Calculated properties

With r2SCAN0, we obtain for K2Hf3O6(O2) [P21/m] a volume of the unit cell (26 atoms) of 381.7 Å³.
With r2SCAN+U, we obtain for EuGe2VO7 [C2] a volume of the conventional unit cell (Z = 2) of 278.1 Å³ and a volume per atom of 12.64 Å³.
With r²SCAN, we obtain for AsCdLi [P63mc] a cell volume V (Z = 2) of 124.0 Å³.
With r2SCAN+rVV10, we obtain for CrIMnSeTe [Pnma] a unit cell volume of 511.2 Å³ and a number of atoms in the cell of 20.
Calculations on CdO [Fm-3m] with PBE0 yield a unit cell volume (Z = 4) of 104.1 Å³.
With r²SCAN, we obtain for IrSn2Sr [Cmcm] a conventional cell volume of 389.6 Å³ and a number of formula units Z of 4.
With AM05, we obtain for GaSc2Se6Y3 [Cm] a unit cell volume of 533.1 Å³ and a number of atoms in the cell of 24.
Calculations on HfO6Pb2Ti [I4mm] with MACE-MPA-0+D3(BJ) (machine-learned potential) yield a volume of the conventional unit cell of 268.1 Å³, a number of atoms in the cell of 20 and a volume per atom of 13.41 Å³.